[GGA-PBEsol] Si-III, at a pressure of 8 GPa: minimum optical phonon frequency ω_min at the Γ point (imaginary modes negative) = 118.3 cm-1
[HSE] L12 AgCu3 (space group Pm-3m): minimum optical phonon frequency ω_min at the Γ point (imaginary modes negative) = 122.6 cm-1
[HSE] B19 TiPd (space group Pmma), strained +2.25% in shear between [001] and [100]: minimum optical phonon frequency ω_min at the Γ point (imaginary modes negative) = 81.79 cm-1
[r²SCAN] Rb2HfCl6 (space group P-3m1): minimum optical phonon frequency ω_min at the Γ point (imaginary modes negative) = 32.31 cm-1, relative permittivity ε_r (electronic contribution, averaged over directions) = 2.828, zero-frequency electronic refractive index (directional average) = 1.681, birefringence (n_e − n_o) = -0.021
[MACE-MPA-0 (machine-learned potential)] Li2LaInO4 (space group I-42m): minimum optical phonon frequency ω_min at the Γ point (imaginary modes negative) = 140.0 cm-1
[GAM] La2Zn2PSbO2 (space group P4mm), [100] axis strained uniaxially by -1.5%: minimum optical phonon frequency ω_min at the Γ point (imaginary modes negative) = 37.67 cm-1
[HSE] CuNi3In4 (space group Im-3m): minimum optical phonon frequency ω_min at the Γ point (imaginary modes negative) = 45.56 cm-1
[HSE12] LuCoC2 (space group Amm2), strained +2.25% in shear between [001] and [010]: minimum optical phonon frequency ω_min at the Γ point (imaginary modes negative) = 158.9 cm-1
[r2SCAN+D3(BJ)-ATM] post-perovskite CaSnO3: minimum optical phonon frequency ω_min at the Γ point (imaginary modes negative) = 90.58 cm-1, relative permittivity ε_r (electronic contribution, averaged over directions) = 3.911, zero-frequency electronic refractive index (directional average) = 1.978
[vdW-DF3-opt1] V2Pb (space group I4/mmm): minimum optical phonon frequency ω_min at the Γ point (imaginary modes negative) = 143.6 cm-1
[GGA-PBEsol] Rh2Ni3 (space group Immm), biaxially strained by -1% in the (100) plane: minimum optical phonon frequency ω_min at the Γ point (imaginary modes negative) = 104.6 cm-1
[vdW-DF2] BaSn2N2 (space group R-3m) (remark: doubtful: it relaxed to a cell whose proportions differ from the given one's by over 8%): minimum optical phonon frequency ω_min at the Γ point (imaginary modes negative) = 50.09 cm-1